{"compound": "HgGaF4", "space_group": "P-1", "method": "evGW0", "calculated band gap [eV]": 6.09}